{"formula": "InOSrY₂", "sg": "P4/mmm", "xc": "r2SCAN", "interband ε2 (0.5 eV)": 1.4, "interband ε2 (0.75 eV)": 1.9, "interband ε2 (1 eV)": 13, "interband ε2 (1.25 eV)": 21, "interband ε2 (1.5 eV)": 30, "interband ε2 (2 eV)": 20}
{"formula": "CSTi₂", "sg": "R3m", "xc": "WC", "mean Fermi velocity [10⁵ m/s]": 3.232}
{"formula": "BiLiO₆Sc₂", "sg": "R3", "case": "(0001) plane strained biaxially by -2.25%", "xc": "HSE06+BSE", "binding energy of the lowest direct exciton [eV]": 0.859, "energy of the lowest bright exciton [eV]": 3.296, "refractive index at 589 nm with excitons": 2.223}
{"formula": "Mg₂O₆Os", "sg": "P4₂/mnm", "case": "temperature: 300, grain: 50", "xc": "Boltzmann equation in PET-MAD, on a structure that the potential relaxed and DFT didn't", "mean lattice thermal conductivity at 300 K by the Boltzmann equation in a learned potential [W/(m K)]": 10.63, "lattice thermal conductivity in its best direction at 300 K by the Boltzmann equation in a learned potential [W/(m K)]": 11.38, "lattice thermal conductivity in its worst direction at 300 K by the Boltzmann equation in a learned potential [W/(m K)]": 9.13, "ratio of the best direction's lattice thermal conductivity to the worst's at 300 K by the Boltzmann equation in a learned potential": 1.25, "mean lattice thermal conductivity with one isotope of each element at 300 K by the Boltzmann equation in a learned potential [W/(m K)]": 10.71, "mean width of the phonons, as a share of their frequency, at 300 K by the Boltzmann equation in a learned potential [%]": 1.86}